MnPd₂ (space group Pnma); r2SCAN; largest local moment: 4.16 μ_B; magnetization: 0.00 T; abs(P(EF)): 0.00 %; E(lowest non-FM order) − E(FM): -87.8 meV per magnetic atom; vs experiment: ordered moment 4 μB (orthorhombic, powder, for Mn, sample with 32 at% Mn, neutron diffraction)